First-principles data

Crystal	Symmetry	Theory	Remark	Result
YCr6Ge5Si	Cmcm	PBE	-	unit cell volume 741.0 Å³; number of formula units Z 4
Rb2In2B2P4O16(OH)2	P-1	r2SCAN	-	unit cell volume 373.5 Å³; number of formula units Z 1
SrLa4Ag5	P4/mmm	r2SCAN	-	unit cell volume (10 atoms) 281.9 Å³; volume per atom 28.19 Å³
CuPt-ordered Ga2PAs	R3m	GFN1-xTB (tight binding)	-	unit cell volume (hexagonal axes) 277.8 Å³; number of formula units Z 3
MoOs2	C2/m	r2SCAN	-	unit cell volume (12 atoms) 174.6 Å³; volume per atom 14.55 Å³
CuAgZnBr4	P1	PET-OMAD-S (machine-learned potential)	-	unit cell volume 188.5 Å³; number of formula units Z 1; volume per atom 26.93 Å³
Al5As4Sb	R3m	r2SCAN	-	unit cell volume (hexagonal axes) 723.8 Å³; number of formula units Z 3; volume per atom 24.13 Å³
Au3Cd	Pm-3m	optB88-vdW	-	unit cell volume (Z = 1) 74.81 Å³; volume per atom 18.70 Å³
TbNiSi	Pnma	PBE	-	unit cell volume 205.9 Å³; number of formula units Z 4; volume per atom 17.16 Å³
MnFe2Ge	R-3m	PBE	doubtful	unit cell volume (hexagonal axes, Z = 3) 138.8 Å³
V9O17	P-1	PBEsol	-	unit cell volume 506.4 Å³; number of formula units Z 2
MgThI4Br2	C2/m	HSE06+D3(BJ)	-	unit cell volume (16 atoms) 602.9 Å³
Ti4Si3Pt	Cmmm	PBEsol	doubtful: it relaxed to a cell whose proportions differ from the given one's by over 8%	unit cell volume 227.6 Å³; number of formula units Z 2
Sn3GePb10	R3m	PET-MAD-S 1.6 (machine-learned potential)	-	unit cell volume (hexagonal axes) 1627 Å³; number of formula units Z 3; volume per atom 38.74 Å³
InAlSb2	Cm	PBE	-	unit cell volume 208.3 Å³; number of formula units Z 2
KCo4F13	I-4	PBE+U	-	unit cell volume 442.8 Å³; number of atoms in the cell 36
Y2Ni15Ru2	R-3m	r2SCAN	-	unit cell volume (hexagonal axes) 718.8 Å³; number of formula units Z 3
Zr6AlO	R-3	r2SCAN	-	unit cell volume (hexagonal axes, Z = 3) 475.4 Å³
CdSiSe2	P-6m2	LDA	-	unit cell volume (8 atoms) 198.5 Å³; volume per atom 24.82 Å³
Cu2PdTe6	P-31m	r²SCAN+rVV10	-	unit cell volume 213.0 Å³; number of formula units Z 1
BaNi2TiO6	P1	r²SCAN+U	-	unit cell volume 491.2 Å³; number of atoms in the cell 40
MgCr2Te4	Fd-3m	PBE	-	unit cell volume (56 atoms) 1579 Å³
cadmium diarsenide (CdAs2)	I4122	r²SCAN+rVV10	-	unit cell volume 298.7 Å³; number of atoms in the cell 12
LaSb2	Cmcm	PBEsol	-	unit cell volume 340.5 Å³; number of formula units Z 4